First-principles data

[r2SCAN+U] ZnMn2O4 (space group Cm, No. 8): electron density of states mass = 2.5 m_e, effective density of conduction states at 300 K = 9.8e+19 per cm³, distance to the next conduction band of its spin = 0.39 eV, hole mass = 2.5 m_e, hole density of states mass = 3.6 m_e, effective density of valence states at 300 K = 1.7e+20 per cm³
[HSE06] TlRu(SO4)2 (space group R-3): theoretical band gap = 2.7 eV
[r2SCAN+U] Sr2LaCoMnO7 (space group Cm, No. 8): elastic constant (C44) = 84.5 GPa, elastic constant (C55) = 84.9 GPa, elastic constant (C66) = 81.5 GPa, elastic constant (C15) = 1.4 GPa, elastic constant (C25) = -0.6 GPa, elastic constant (C35) = -0.1 GPa
[r2SCAN] YRuB (space group P-6m2): wavelength (dip in reflectance) = 520 nm, reflectance (dip in reflectance) = 50 %
[r2SCAN+rVV10] C11H9F3N2O3 (space group P-1): formation energy = -0.4 eV per atom
[r2SCAN+U] SrFe(PO4)F2 (space group P2_1/c, No. 14), absolute temperature 300 K: lattice thermal conductivity within one 100 nm grain (a) = 1.5 W/(m K), lattice thermal conductivity within one 100 nm grain (b) = 0.81 W/(m K), lattice thermal conductivity within one 100 nm grain (c) = 1.6 W/(m K)
[r2SCAN+rVV10] bilayer Mn2NiSe4: shear stiffness = 17.5 GPa/nm, gap between the layers' outermost nuclei = 2.691 Å
[r2SCAN] HfPt3Zn2 (space group P-3m1): mean Bader charge (Hf) = 1.95 e, mean Bader charge (Pt) = -1.04 e, mean Bader charge (Zn) = 0.58 e
[r2SCAN] MgNbCo2 (space group P4/mmm, No. 123): net magnetic moment = 0.3 μB per atom
[r2SCAN] TbMn2Si2 (space group I4/mmm): plasma frequency = 2.27 eV, rms Fermi velocity = 2.30 ×10⁵ m/s, resistivity times mean free path = 24.2 ×10⁻¹⁶ Ω m², lowest plasma frequency = 1.86 eV, highest plasma frequency = 2.45 eV, resistivity times mean free path along best axis = 21.1 ×10⁻¹⁶ Ω m²
[r2SCAN] HfZr2N (space group Cmc21), -3% biaxial strain in the (010) plane: theoretical band gap = 0.0 eV
[r2SCAN] BaRhCuZn (space group R3m): bulk modulus = 61 GPa
[r2SCAN] Pb7Bi4Se13 (space group C2/m, No. 12): formation energy = -0.6 eV per atom
[r2SCAN + spin-orbit coupling] RbAg3S2 (space group C2/m, No. 12), hole carriers (remark: The undoped crystal's own electrons and holes change the coefficient by 10 μV/K or more up to 10¹⁸ per cm³ at 600 K and up to 10¹⁹ at 900 K, and the second set's often at heavier doping and lower temperature too. Those values, of which some even have their sign reversed, hang on the gap, and on giving electrons and holes the same relaxation time. r2SCAN usually makes a gap too narrow. HSE06 gives these bands a gap of 1.15 eV): highest power factor over relaxation time (300 K) = 12 ×10¹⁰ W/(m K² s), highest power factor over relaxation time (600 K) = 24 ×10¹⁰ W/(m K² s)
[r2SCAN+rVV10] amorphous Sb5Se95 (remark: a learned potential made the glass): density = 4.295 g/cm³, Young's modulus = 11.734 GPa, mean coordination = 2.067, mean bond length = 2.402 Å, formation energy = 0.066 eV/atom
[r2SCAN shifted to the HSE06 gap] HgZnS2 (space group Pmn21): refractive index at long wavelengths = 2.53, electronic permittivity = 6.41, refractive index at 589 nm = 2.76, birefringence at long wavelengths = 0.080, birefringence at 589 nm = 0.197, onset of direct absorption at 1 per μm = 1.60 eV
[r2SCAN+rVV10 with HSE06 band edges] AgInTeS (space group Cc, No. 9): p type limit above valence band = 0.13 eV, n type limit below conduction band = 0.07 eV
[r2SCAN] LiCoH3 (space group Pm-3m, No. 221): volume = 7 Å³ per atom
[r2SCAN+U] Li2MnF5 (space group C2/c, No. 15): hole mass (along b) = 10 m_e, hole mass (at 3° from c) = 16 m_e
[HSE06] alpha-LaS2 (space group P21/c), (001) surface, ending in LaS over S, from the bulk band edges: surface ionization energy = 4.7 eV
[Meep, on r2SCAN with the gap of HSE06] GaHfNbO6 (space group I-4, No. 82): wire-grid extinction ratio at 193 nm = 46.2 dB, wire-grid transmittance at 193 nm = 27 %
[r2SCAN + spin-orbit coupling] CsNbN2 (space group Fd-3m, No. 227), mobile electrons: Seebeck coefficient at 900 K (doping 1e+18 per cm³) = -614 μV/K, Seebeck coefficient at 900 K (doping 1e+19 per cm³) = -417 μV/K, Seebeck coefficient at 900 K (doping 1e+20 per cm³) = -232 μV/K, Seebeck coefficient at 900 K (doping 1e+21 per cm³) = -115 μV/K
[r2SCAN] LiPaGeS4 (space group Imma): electrons per atom (filled shells, S 3p) = 4.5, band centre from the valence band top (filled shells, S 3p) = -2.62 eV
[r2SCAN+rVV10] Cs2PbThS4 (space group P2/m, No. 10): formation energy = -1.6 eV per atom